Simulation summary

DFT (r2SCAN) predicts that ZnCd7S2Se4Te2 [Imm2] has an atomic volume of 28.7 Å³/atom.
DFT (r2SCAN) predicts that LaBaSbO5 [P2_1/c, monoclinic] (spin-paired calculation) has a mass per unit volume of 5.41 g/cm^3 and an atomisation energy per atom of 5.49 eV per atom.
AMSET without the carriers' screening of phonons (r2SCAN's bands fitted to HSE06's, with spin-orbit coupling) gives CuCdAlTe3 [Cm] an n-type carrier mobility at 300 K computed with AMSET of 654 cm²/Vs, a peak n-type thermoelectric power factor S²σ at 300 K from AMSET of 4.5 μW/(cm K²), a S (AMSET, n_e = 10¹⁹ cm⁻³, T = 300 K) of -101 μV K⁻¹, a peak n-type ZT at 300 K with an assumed lattice thermal conductivity of 0.12, an electron mobility μ_e at 300 K along the second-highest-mobility axis (AMSET) of 641 cm²/Vs and a 1/τ_POP (electrons, pure crystal, 300 K) of 17.0 per ps.
DFT (r2SCAN) predicts that TiCaSi2O7 [C2, monoclinic] has a magnitude of C_Q(Ti) of 20.5 MHz, a position of the highest-frequency peak in the titanium NQR spectrum of 4.38 MHz, a zz component of the Si electric-field-gradient tensor in its principal axis system of -2.38 ×10²¹ V/m² and a (V_xx − V_yy)/V_zz at the Si site of 0.86.
hybrid DFT (HSE06) gives tetragonal Fe2B [I4/mcm] (at 16 GPa) a lowest optical phonon frequency at Γ (imaginary shown as negative) of -164.1 cm-1.
DFT (r2SCAN) predicts that Se at the As position in ZnAg2AsS4 [I-4, tetragonal] (substitution level 1/4) (remark: doubtful: the cells may differ in a second way, such as a distortion that only some of them made, so their differences needn't come from the stated change) has a substitution energy of 1.24 eV.
DFT (r2SCAN) predicts that the La-Al compound La2Al [Pnma, orthorhombic] has a worst-axis resistivity scaling figure of merit ρ_0 × λ of 44.6 ×10⁻¹⁶ Ω m².
DFT (r2SCAN) predicts that Ti2Au2N (titanium gold nitride) [P-3m1, trigonal] (remark: the magnetic order is undecided) has a magnetic moment of 0.05 μB per atom.
r2SCAN+U predicts that h-MnYbO3 has a saturation magnetisation μ_0M_s of 0.45 T.
r2SCAN+rVV10 shifted to the HSE06 gap gives Tl2AgICl4 [P2/m] a calculated onset energy in excess of the band gap E_g of 0.22 eV, an α_direct at λ = 589 nm of 0.00 per μm and an ideal PCE at 0.5 μm absorber thickness (direct transitions only) of 8.8 %.
DFT (r2SCAN) gives Ca2Se3O8 [P-1, triclinic] a bulk modulus K of 40 GPa.
DFT (r2SCAN) predicts that Co7Pd [Fm-3m] has an elastic constant C11 of 262 GPa, an elastic constant C12 of 172 GPa and an elastic constant C44 of 142 GPa.
DFT (r2SCAN) gives CuMgPuSe3 (copper magnesium plutonium selenide) [P2_1/m, monoclinic] a zz component of the Cu electric-field-gradient tensor in its principal axis system of 1.35 ×10²¹ V/m², a (V_xx − V_yy)/V_zz at the Cu site of 0.57, a magnitude of C_Q(Cu) of 7.16 MHz, a position of the highest-frequency peak in the copper NQR spectrum of 3.77 MHz, a zz component of the Mg electric-field-gradient tensor in its principal axis system of -0.52 ×10²¹ V/m² and a (V_xx − V_yy)/V_zz at the Mg site of 0.19.
r2SCAN+rVV10 predicts that SnCs2O12H6 [P-3, trigonal] has an elastic constant C11 of 42.7 GPa, an elastic constant C12 of 17.5 GPa, an elastic constant C13 of 19.7 GPa, an elastic constant C33 of 75.7 GPa, an elastic constant C44 of 14.4 GPa and an elastic constant C14 of 0.6 GPa.
DFT (r2SCAN) gives the Au-In-Sn compound AuInSn [F-43m, cubic] a volume-specific absorption cross-section σ_abs/V of a small sphere in H₂O (400–700 nm) of 11 μm²/μm³ and a volume-specific absorption cross-section σ_abs/V of a small sphere in H₂O (700–1350 nm) of 3.8 μm²/μm³.
DFT (r2SCAN) predicts that Li5ThO5 (lithium thorium oxide) [C2/m, monoclinic] has a bare plasma frequency ω_pl of 1.49 eV, an RMS Fermi velocity of 2.08 ×10⁵ m/s, a ρ_0 × λ of 59.3 ×10⁻¹⁶ Ω m², a lowest free-carrier plasma energy of 0.60 eV, a maximum plasma energy ħω_p of 2.33 eV and a best-axis ρλ of 32.2 ×10⁻¹⁶ Ω m².
DFT (r2SCAN) gives the V-Rh-Ir compound V2RhIr [Amm2, orthorhombic] a lightness (L*) of 83, an a* (CIELAB colour) of 1, a b* coordinate in CIELAB colour space of 0.00 and a CIELAB chroma of 1.
HSE06+D3 gives CuC2N3 [Cmcm, orthorhombic] (+2% axial strain in the [001] direction) an effective mass of electrons of 0.43 m_e.
DFT (r2SCAN) predicts that Ba2Pt4Ga3Si (barium platinum gallium silicide) [P-4m2, tetragonal] has a zz component of the Ba electric-field-gradient tensor in its principal axis system of 2.36 ×10²¹ V/m², a (V_xx − V_yy)/V_zz at the Ba site of 0.52, a magnitude of C_Q(Ba) of 13.4 MHz, a position of the highest-frequency peak in the barium NQR spectrum of 7.02 MHz, a zz component of the Si electric-field-gradient tensor in its principal axis system of -1.91 ×10²¹ V/m² and a (V_xx − V_yy)/V_zz at the Si site of 0.00.
PET-OMat-S (machine-learned potential) gives the La-Rh-Zn-Ga compound La3Rh2ZnGa2 [Imm2, orthorhombic] a bulk modulus K of 53 GPa.
DFT (r2SCAN) gives the Ti-Mo-Ir compound Ti3MoIr2 [Cmmm, orthorhombic] a magnetic moment of 0.00 μB per atom.
DFT (r2SCAN) predicts that the La-Ir-Ga-Al compound LaIrGa2Al4 [P4/mmm, tetragonal] has a N(E_F) of 0.29 per eV per atom.
hybrid DFT (HSE06) gives Mo4SSe5Te2 [Pm, monoclinic] a calculated E_g of 1.09 eV.
DFT (r2SCAN) predicts that Zr2CoP (zirconium cobalt phosphide) [Amm2, orthorhombic] has a ΔE_f of -0.95 eV per atom.
DFT (PBEsol) gives Se substituting for Br in a sheet of ScBr3 (4.17% Se) a net magnetic moment of the simulation cell (spin only) of 1 μ_B and a max. atomic spin moment m_s of 0.582 μ_B.
DFT (r2SCAN) predicts that Pm2TbYN4 [P2/m] (remark: 4f levels left out) has an energy above the convex hull of 13 meV per atom and a mass per unit volume of 7.85 g/cm^3.
r2SCAN + spin-orbit coupling predicts that Ba3Cd2Sb4 [C2/m] (remark: The undoped crystal's own electrons and holes change the coefficient by 10 μV/K or more up to 10²⁰ per cm³ at 300 K, up to 10²⁰ at 600 K and up to 10²¹ at 900 K, and the second set's often at heavier doping and lower temperature too. Those values, of which some even have their sign reversed, hang on the overlap, and on giving electrons and holes the same relaxation time. r2SCAN can close a real gap. HSE06 gives these bands no gap) has a Seebeck coefficient along the maximum-conductivity direction at zero doping and T = 300 K of -14 μV K⁻¹, a Seebeck coefficient along the maximum-conductivity direction at zero doping and T = 600 K of -42 μV K⁻¹, a Seebeck coefficient along the maximum-conductivity direction at zero doping and T = 900 K of -62 μV K⁻¹, an intrinsic thermopower along the second most conductive direction at 300 K of -7 μV K⁻¹, an intrinsic thermopower along the second most conductive direction at 600 K of 22 μV K⁻¹ and an intrinsic thermopower along the second most conductive direction at 900 K of 36 μV K⁻¹.
HSE06 + spin-orbit coupling gives Sb2OSe2 [C2/m, monoclinic] a Seebeck coefficient along the maximum-conductivity direction at zero doping and T = 900 K of -800 μV K⁻¹, an intrinsic thermopower along the second most conductive direction at 900 K of 226 μV K⁻¹ and an intrinsic Seebeck coefficient along the least conductive principal axis at 900 K of 834 μV K⁻¹.
DFT (r2SCAN) predicts that AgAlSe2 [P42/m] has a ΔE_f of -0.67 eV per atom.
r2SCAN+rVV10 with HSE06 band edges predicts that a LaMg (100) (Pm-3m) contact to HfSe3 (001) (P2_1/m) (remark: this method failed a lab check: a barrier's change between two metals on one substrate) has a Schottky barrier height for electrons of -0.0257 eV and a Schottky barrier height for holes of 0.852 eV.
DFT (r2SCAN) gives a freestanding sheet of Pt2S3Se a VBM depth below vacuum of 6.38 eV.
DFT (LDA) gives a freestanding sheet of Li2PdBr6 (lithium palladium bromide) [P-31m, trigonal] (4-layer) a cleavage energy of 0.10 J/m2.